Calculated properties

[r2SCAN, averaged at 300 K, over all directions] Y5Si3O12N (No. 11): direction-averaged hole mass = 10.42 m0